When Ag₂BaGeTeS₃ (P1) is calculated with r²SCAN+rVV10, the quadrupole coupling size (Ge) is 9.68 MHz, the highest NQR line (Ge) is 1.50 MHz, the field gradient Vzz (Te) is 42.2 ×10²¹ V/m² and the field gradient's asymmetry (Te) is 0.75.
We ran r²SCAN on MnAu₅Sb (manganese gold antimonide) (P4/mmm) and found that its quadrupole coupling size (Sb) is 116 MHz and its highest NQR line (Sb) is 34.9 MHz.